Simulation summary

With r²SCAN+rVV10, we obtain for Bi12 La1 Rh4 (space group Im$\bar{3}$, cubic) a La 5d PDOS at E$_F$ (states/eV/La atom) of 1.00, a La 4f PDOS at E$_F$ (states/eV/La atom) of 0.19, a Rh 4d PDOS at E$_F$ (states/eV/Rh atom) of 0.70, a Bi 6s PDOS at E$_F$ (states/eV/Bi atom) of 0.083 and a Bi 6p PDOS at E$_F$ (states/eV/Bi atom) of 0.35.
With r2SCAN meta-GGA, we obtain for Al1 Ge6 La2 (space group C2/m, monoclinic) a La 5d PDOS at E$_F$ (states/eV/La atom) of 0.39, a La 4f PDOS at E$_F$ (states/eV/La atom) of 0.082, an Al 3p PDOS at E$_F$ (states/eV/Al atom) of 0.077, a Ge 4s PDOS at E$_F$ (states/eV/Ge atom) of 0.045 and a Ge 4p PDOS at E$_F$ (states/eV/Ge atom) of 0.15.
With r²SCAN+rVV10, we obtain for Au2 Ge1 In1 Te4 (space group I$\bar{4}$, tetragonal) a Te 5p PDOS at E$_F$ (states/eV/Te atom) of 0.58.
With r2SCAN meta-GGA, we obtain for TiNbInC (space group P-6m2) a Ti 3d PDOS at E$_F$ (states/eV/Ti atom) of 0.64, a Nb 4d PDOS at E$_F$ (states/eV/Nb atom) of 0.54, an In 5s PDOS at E$_F$ (states/eV/In atom) of 0.010, an In 5p PDOS at E$_F$ (states/eV/In atom) of 0.11 and a C 2p PDOS at E$_F$ (states/eV/C atom) of 0.029.
With r2SCAN meta-GGA, we obtain for Pd3 Rh3 Sc2 (space group Pmmm, orthorhombic) a Sc 3d PDOS at E$_F$ (states/eV/Sc atom) of 0.44, a Rh 4d PDOS at E$_F$ (states/eV/Rh atom) of 1.15 and a Pd 4d PDOS at E$_F$ (states/eV/Pd atom) of 0.54.
Calculations on As5 Pd6 Sr2 (space group I4/mmm, tetragonal) with r2SCAN meta-GGA yield a Sr 4d PDOS at E$_F$ (states/eV/Sr atom) of 0.31, a Pd 4d PDOS at E$_F$ (states/eV/Pd atom) of 0.42, an As 4s PDOS at E$_F$ (states/eV/As atom) of 0.055 and an As 4p PDOS at E$_F$ (states/eV/As atom) of 0.47.
Calculations on Bi2 Sb1 Ti8 (space group C2/m, monoclinic) with r2SCAN meta-GGA yield a Ti 3d PDOS at E$_F$ (states/eV/Ti atom) of 0.53, a Bi 6s PDOS at E$_F$ (states/eV/Bi atom) of 0.015, a Bi 6p PDOS at E$_F$ (states/eV/Bi atom) of 0.072, a Sb 5s PDOS at E$_F$ (states/eV/Sb atom) of 0.010 and a Sb 5p PDOS at E$_F$ (states/eV/Sb atom) of 0.056.
Calculations on SrCa2GeN (space group P4/mmm) with r2SCAN meta-GGA yield a Sr 4d PDOS at E$_F$ (states/eV/Sr atom) of 0.49, a Ca 3d PDOS at E$_F$ (states/eV/Ca atom) of 0.23, a Ge 4s PDOS at E$_F$ (states/eV/Ge atom) of 0.008, a Ge 4p PDOS at E$_F$ (states/eV/Ge atom) of 1.61 and a N 2p PDOS at E$_F$ (states/eV/N atom) of 0.31.
With r2SCAN meta-GGA, we obtain for Fe1 Ir1 Rh1 (space group P3m1, trigonal) a Fe 3d PDOS at E$_F$ (states/eV/Fe atom) of 0.93, a Rh 4d PDOS at E$_F$ (states/eV/Rh atom) of 1.17 and an Ir 5d PDOS at E$_F$ (states/eV/Ir atom) of 1.18.
Calculations on Bi1 Pd6 Zn1 (space group P4/mmm, tetragonal) with r2SCAN meta-GGA yield a Pd 4d PDOS at E$_F$ (states/eV/Pd atom) of 0.79, a Zn 3d PDOS at E$_F$ (states/eV/Zn atom) of 0.009, a Bi 6s PDOS at E$_F$ (states/eV/Bi atom) of 0.028 and a Bi 6p PDOS at E$_F$ (states/eV/Bi atom) of 0.26.
Calculations on Ge1 Ta5 (space group Cmmm, orthorhombic) with r2SCAN meta-GGA yield a Ta 5d PDOS at E$_F$ (states/eV/Ta atom) of 0.58, a Ge 4s PDOS at E$_F$ (states/eV/Ge atom) of 0.019 and a Ge 4p PDOS at E$_F$ (states/eV/Ge atom) of 0.11.
With r2SCAN meta-GGA, we obtain for Al5 In1 Ti6 (space group Immm, orthorhombic) a Ti 3d PDOS at E$_F$ (states/eV/Ti atom) of 1.15, an In 5s PDOS at E$_F$ (states/eV/In atom) of 0.007, an In 5p PDOS at E$_F$ (states/eV/In atom) of 0.18 and an Al 3p PDOS at E$_F$ (states/eV/Al atom) of 0.16.
With r²SCAN+rVV10, we obtain for In1 S2 Zr1 (space group P3m1, trigonal) an In 5s PDOS at E$_F$ (states/eV/In atom) of 0.10, an In 5p PDOS at E$_F$ (states/eV/In atom) of 0.61, a Zr 4d PDOS at E$_F$ (states/eV/Zr atom) of 0.84 and a S 3p PDOS at E$_F$ (states/eV/S atom) of 0.11.
With r2SCAN meta-GGA, we obtain for Cu3 Ge4 La2 Mn1 (space group P$\bar{4}$m2, tetragonal) a La 5d PDOS at E$_F$ (states/eV/La atom) of 0.27, a La 4f PDOS at E$_F$ (states/eV/La atom) of 0.056, a Mn 3d PDOS at E$_F$ (states/eV/Mn atom) of 0.18, a Cu 3d PDOS at E$_F$ (states/eV/Cu atom) of 0.095, a Ge 4s PDOS at E$_F$ (states/eV/Ge atom) of 0.026 and a Ge 4p PDOS at E$_F$ (states/eV/Ge atom) of 0.24.
Calculations on Am1 O10 Pa4 (space group R$\bar{3}$m, rhombohedral) with r2SCAN meta-GGA yield a Pa 6d PDOS at E$_F$ (states/eV/Pa atom) of 0.088, a Pa 5f PDOS at E$_F$ (states/eV/Pa atom) of 1.25, an Am 6d PDOS at E$_F$ (states/eV/Am atom) of 0.038, an Am 5f PDOS at E$_F$ (states/eV/Am atom) of 1.64 and an O 2p PDOS at E$_F$ (states/eV/O atom) of 0.031.
With r2SCAN meta-GGA, we obtain for Al3 Hf2 Mo1 (space group R$\bar{3}$m, rhombohedral) a Hf 5d PDOS at E$_F$ (states/eV/Hf atom) of 1.01, a Mo 4d PDOS at E$_F$ (states/eV/Mo atom) of 0.76 and an Al 3p PDOS at E$_F$ (states/eV/Al atom) of 0.18.
With r2SCAN meta-GGA, we obtain for Au3 Eu7 (space group P6$_3$mc, hexagonal) a Eu 5d PDOS at E$_F$ (states/eV/Eu atom) of 0.99, a Eu 4f PDOS at E$_F$ (states/eV/Eu atom) of 0.30 and an Au 5d PDOS at E$_F$ (states/eV/Au atom) of 0.062.
Calculations on Fe1 V3 (space group Fm$\bar{3}$m, cubic) with r2SCAN meta-GGA yield a V 3d PDOS at E$_F$ (states/eV/V atom) of 0.62 and a Fe 3d PDOS at E$_F$ (states/eV/Fe atom) of 0.36.
With r2SCAN meta-GGA, we obtain for Ag1 Ga1 In1 Sn1 (space group Pmm2, orthorhombic) a Sn 5p PDOS at E$_F$ (states/eV/Sn atom) of 0.36.
With r2SCAN meta-GGA, we obtain for Cu4 Nb1 Pt1 (space group F$\bar{4}$3m, cubic) a Nb 4d PDOS at E$_F$ (states/eV/Nb atom) of 1.38, a Pt 5d PDOS at E$_F$ (states/eV/Pt atom) of 0.44 and a Cu 3d PDOS at E$_F$ (states/eV/Cu atom) of 0.16.
With r2SCAN meta-GGA, we obtain for Bi1 Ca2 Pd4 Sb3 (space group P$\bar{4}$m2, tetragonal) a Ca 3d PDOS at E$_F$ (states/eV/Ca atom) of 0.25, a Pd 4d PDOS at E$_F$ (states/eV/Pd atom) of 0.25, a Bi 6s PDOS at E$_F$ (states/eV/Bi atom) of 0.032, a Bi 6p PDOS at E$_F$ (states/eV/Bi atom) of 0.31, a Sb 5s PDOS at E$_F$ (states/eV/Sb atom) of 0.045 and a Sb 5p PDOS at E$_F$ (states/eV/Sb atom) of 0.45.
With r2SCAN meta-GGA, we obtain for Cu1 Pt1 Ti1 (space group Cmcm, orthorhombic) a Ti 3d PDOS at E$_F$ (states/eV/Ti atom) of 1.23, a Pt 5d PDOS at E$_F$ (states/eV/Pt atom) of 0.20 and a Cu 3d PDOS at E$_F$ (states/eV/Cu atom) of 0.10.
With r2SCAN meta-GGA, we obtain for CaNi4Ir (space group Cmmm) a Ca 3d PDOS at E$_F$ (states/eV/Ca atom) of 0.14, a Ni 3d PDOS at E$_F$ (states/eV/Ni atom) of 0.97 and an Ir 5d PDOS at E$_F$ (states/eV/Ir atom) of 1.29.
Calculations on Be13 Nd1 (space group Fm$\bar{3}$c, cubic) with r2SCAN meta-GGA yield a Nd 5d PDOS at E$_F$ (states/eV/Nd atom) of 0.61.